Compound & Space group & System & Theory & Remark & Result \\
\hline
C2H10Li2N2O8S2 & C2/c & holes & HSE06 with spin–orbit coupling & The holes are so heavy that they may hop rather than move in bands, which the calculation assumes & peak τ-scaled power factor σS²/τ at 300 K 5.4 ×10¹⁰ W/(m K² s); peak τ-scaled power factor σS²/τ at 600 K 6.4 ×10¹⁰ W/(m K² s); peak τ-scaled power factor σS²/τ at 900 K 6.4 ×10¹⁰ W/(m K² s) \\
strontium hydrogen selenite (Sr(HSeO₃)₂) & P1̄ & CB electrons & r²SCAN with spin–orbit coupling & The electrons are so heavy that they may hop rather than move in bands, which the calculation assumes & peak τ-scaled power factor σS²/τ at 300 K 10 ×10¹⁰ W/(m K² s); peak τ-scaled power factor σS²/τ at 600 K 14 ×10¹⁰ W/(m K² s); peak τ-scaled power factor σS²/τ at 900 K 16 ×10¹⁰ W/(m K² s) \\
Ba5Ta4O15 & P-3m1 & electrons & HSE06 with spin–orbit coupling & - & peak relaxation-time-normalized power factor at 300 K with S at least 100 μV K⁻¹ in absolute value 4.2 ×10¹⁰ W/(m K² s) \\
SrAs2O6 & P63/mcm & electrons & r²SCAN with spin–orbit coupling & - & peak τ-scaled power factor σS²/τ at 300 K 2.8 ×10¹⁰ W/(m K² s); peak τ-scaled power factor σS²/τ at 600 K 7.9 ×10¹⁰ W/(m K² s); peak τ-scaled power factor σS²/τ at 900 K 14 ×10¹⁰ W/(m K² s) \\
CdInSbTe & R3m & CB electrons & HSE06 with spin–orbit coupling & - & peak relaxation-time-normalized power factor at 600 K with S at least 100 μV K⁻¹ in absolute value 2.3 ×10¹⁰ W/(m K² s); peak relaxation-time-normalized power factor at 900 K with S at least 100 μV K⁻¹ in absolute value 4.8 ×10¹⁰ W/(m K² s) \\
ScNb3(PO4)6 & R3 & electrons & HSE06 with spin–orbit coupling & The electrons are so heavy that they may hop rather than move in bands, which the calculation assumes & peak τ-scaled power factor σS²/τ at 300 K 6.3 ×10¹⁰ W/(m K² s); peak τ-scaled power factor σS²/τ at 600 K 6.2 ×10¹⁰ W/(m K² s); peak τ-scaled power factor σS²/τ at 900 K 5.6 ×10¹⁰ W/(m K² s) \\
Al₂GeO₄ & Ama2 & holes in the valence band & r²SCAN with spin–orbit coupling & - & peak τ-scaled power factor σS²/τ at 300 K 11 ×10¹⁰ W/(m K² s); peak τ-scaled power factor σS²/τ at 600 K 16 ×10¹⁰ W/(m K² s); peak τ-scaled power factor σS²/τ at 900 K 19 ×10¹⁰ W/(m K² s) \\
NH₄LiBeF₄ & Pna2₁ & holes in the valence band & r²SCAN with spin–orbit coupling & The holes are so heavy that they may hop rather than move in bands, which the calculation assumes & peak τ-scaled power factor σS²/τ at 300 K 5.4 ×10¹⁰ W/(m K² s); peak τ-scaled power factor σS²/τ at 600 K 5.1 ×10¹⁰ W/(m K² s); peak τ-scaled power factor σS²/τ at 900 K 4.2 ×10¹⁰ W/(m K² s) \\
Y₂AlF₉ & P3̄m1 & holes in the valence band & r²SCAN with spin–orbit coupling & The holes are so heavy that they may hop rather than move in bands, which the calculation assumes & peak τ-scaled power factor σS²/τ at 300 K 26 ×10¹⁰ W/(m K² s); peak τ-scaled power factor σS²/τ at 600 K 30 ×10¹⁰ W/(m K² s); peak τ-scaled power factor σS²/τ at 900 K 30 ×10¹⁰ W/(m K² s) \\
BaTa₂N₄ & Cc & holes in the valence band & r²SCAN with spin–orbit coupling & - & peak τ-scaled power factor σS²/τ at 300 K 8.1 ×10¹⁰ W/(m K² s); peak τ-scaled power factor σS²/τ at 600 K 15 ×10¹⁰ W/(m K² s); peak τ-scaled power factor σS²/τ at 900 K 19 ×10¹⁰ W/(m K² s) \\
Ca3WO6 & C2/m & holes & HSE06 with spin–orbit coupling & The holes are so heavy that they may hop rather than move in bands, which the calculation assumes & peak τ-scaled power factor σS²/τ at 300 K 19 ×10¹⁰ W/(m K² s); peak τ-scaled power factor σS²/τ at 600 K 23 ×10¹⁰ W/(m K² s); peak τ-scaled power factor σS²/τ at 900 K 25 ×10¹⁰ W/(m K² s) \\
Tl2P2S6 & Immm & electrons & r²SCAN with spin–orbit coupling & - & peak τ-scaled power factor σS²/τ at 300 K 13 ×10¹⁰ W/(m K² s); peak τ-scaled power factor σS²/τ at 600 K 23 ×10¹⁰ W/(m K² s); peak τ-scaled power factor σS²/τ at 900 K 28 ×10¹⁰ W/(m K² s) \\